Computed values

- 4H-SiC/amorphous Zr₀.₇La₀.₃O₁.₅₉N₀.₁₈ interface: r2SCAN with hybrid band edges (remark: a learned potential made the glass) hole barrier 1.558 eV
- C4H10Cl2FeN2 (C2/c): r2SCAN+rVV10 mean electron mass 6.80 m_e
- Ru₄Al₃Ge (Pmmm): r2SCAN calculated band gap 0.00 eV
- YMn₆In₆ (Imm2): r2SCAN calculated band gap 0.00 eV
- davidlloydite (Zn₃(AsO₄)₂·4H₂O): r2SCAN mean on site force constant (Zn) 169 N/m, mean on site force constant (H) 258 N/m, mean on site force constant (As) 791 N/m, mean on site force constant (O) 365 N/m
- Ti₃MoGa₂ (P-3m1): r2SCAN ratio of the second-greatest to the greatest of the three principal plasma energies 0.86, share of sunlight that a flat surface absorbs 44 %, transmittance of daylight through a film 10 nm thick 15 %, plasmonic quality −ε1/ε2 at 633 nm 0.00, reflectance at 633 nm 57 %, contrast of the reflectance between polarisations at 633 nm 6 points
- Zr₆TiNb (I4/mmm): r2SCAN quadrupole coupling size (Nb) 32.4 MHz, highest NQR line (Nb) 5.41 MHz
- amorphous Ge₀.₅Si₀.₅O₂: r2SCAN+rVV10 (remark: a learned potential made the glass; this method failed its lab check; its conductivities tend to be low) Allen-Feldman thermal conductivity at 300 K 0.662 W/(m K), thermal diffusivity at 300 K 0.386 mm²/s
- CaAl4S7 (Pmn21), Si on Al's site, site 4b at 0.12 0.65 0.22: r2SCAN with HSE06 band edges transition level above valence band (+1/-1) 3.31 eV, transition level below conduction band (+1/-1) 1.20 eV
- MgMn₂S₄ (P2/m): r2SCAN volume 18.6 Å³/atom
- LaLuNi2Sn (Cmmm): PBEsol density of states within about 0.4 eV of the Fermi level 0.645 states/eV per atom, energy of mixing from La2Ni2Sn and Lu2Ni2Sn in the P4/mbm structure 26.15 meV/atom
- kesterite Cu₂ZnSiSe₄, T = 300 K: r2SCAN lattice thermal conductivity (a) 4.8 W/(m K), lattice thermal conductivity (b) 4.8 W/(m K), lattice thermal conductivity (c) 4.8 W/(m K)
- MnFe2Ni9 (P4/mmm): r2SCAN plasma frequency 6.07 eV, rms Fermi velocity 5.81 ×10⁵ m/s, resistivity times mean free path 9.86 ×10⁻¹⁶ Ω m², lowest plasma frequency 6.03 eV, highest plasma frequency 6.09 eV, resistivity times mean free path along best axis 9.62 ×10⁻¹⁶ Ω m²
- wurtzite BAs, (10-11) face, outermost layer B, subsurface As, from the bulk band edges: r2SCAN surface ionization energy 4.74 eV
- Na₂SrMg(PO₄)₂ (C2/c), (001) face, outermost layer a half layer of Sr, subsurface O, from the bulk band edges: HSE06 surface ionization energy 6.77 eV
- InSeF (C2/m), holes: HSE06 + spin-orbit coupling highest power factor over relaxation time (300 K) 15 ×10¹⁰ W/(m K² s), highest power factor over relaxation time (600 K) 33 ×10¹⁰ W/(m K² s), highest power factor over relaxation time (900 K) 44 ×10¹⁰ W/(m K² s)
- Li₂InSbBr₆ (R-3): r2SCAN + spin-orbit coupling valence spin splitting 0.00 meV, valence spin splitting coefficient α 0.00 eV Å, conduction spin splitting 0.00 meV, conduction spin splitting coefficient α 0.00 eV Å
- TaS2H (R3m): rev-vdW-DF2 elastic constant C13 9.99 GPa, elastic constant C33 45.58 GPa, elastic constant C44 13.55 GPa, Poisson's ratio (Hill average) 0.235
- half-Heusler LiInGe: r2SCAN permittivity at 633 nm (ε1) 14, permittivity at 633 nm (ε2) 18
- NiRh₄ (Immm): r2SCAN reflectance (450 nm) 76 %, reflectance (550 nm) 80 %, reflectance (633 nm) 81 %, reflectance (650 nm) 81 %
- Sr₅NiPd₂Zn₂ (Cmc2₁): r2SCAN density 4.87 g/cm³, cohesive energy 2.83 eV/atom, states at Fermi level 0.51 per eV per atom
- RhIrAl₄ (C2/m): r2SCAN field gradient Vzz (Rh) -5.57 ×10²¹ V/m²
- NaCuSe (P4/nmm): r2SCAN + spin-orbit coupling (remark: The undoped crystal's own electrons and holes change the coefficient by 10 μV/K or more up to 10¹⁸ per cm³ at 600 K and up to 10¹⁹ at 900 K, and the second set's often at heavier doping and lower temperature too. Those values, of which some even have their sign reversed, hang on the gap, and on giving electrons and holes the same relaxation time. r2SCAN usually makes a gap too narrow. HSE06 gives these bands a gap of 1.16 eV) undoped Seebeck coefficient with scattering by density of states (300 K) -874 μV/K, undoped Seebeck coefficient with scattering by density of states (600 K) -423 μV/K, undoped Seebeck coefficient with scattering by density of states (900 K) -270 μV/K
- SrZrN2 (P63/mmc): r2SCAN density 5.93 g/cm³, cohesive energy 5.83 eV/atom
- Y₂Cu₂O₅ (C2/m): r2SCAN and HSE06 static permittivity 15.9
- arsenopyrite-type RuSbS: r2SCAN mean linear thermal expansion at 300 K 6.8 ppm/K, mean linear thermal expansion from 300 to 1000 K 7.4 ppm/K, fully quasi harmonic thermal expansion at 300 K 7.1 ppm/K, mean Gruneisen parameter at 300 K 1.44, thermal pressure at 300 K 2.9 MPa/K, zero point swelling 0.40 % of volume
- LiInUSe₃ (P2₁/m): r2SCAN+rVV10 energy of formation -1.15 eV/atom
- Y3Ag2Al3 (Cmcm), (100) surface, ending in Y3Ag2Al3 over Y3Ag2Al3: r2SCAN surface energy 1.41 J/m2
- BiF₅ (I4/m), (100) face, outermost layer F, subsurface F: r2SCAN+rVV10 outer atoms move out from slab middle (F) -0.02 Å
- Ba4Si2SeS7 (P1): HSE06 energy of formation -1.77 eV/atom
- ScZr₆In (P4/mmm): r2SCAN interband ε2 (3 eV) 15, interband ε2 (5 eV) 7.2
- Ba₂Au₄ZnSn₃ (P-4m2): r2SCAN mean Bader basin volume (Ba) 26.9 Å³, mean Bader basin volume (Au) 27.9 Å³, mean Bader basin volume (Zn) 17.4 Å³, mean Bader basin volume (Sn) 23.8 Å³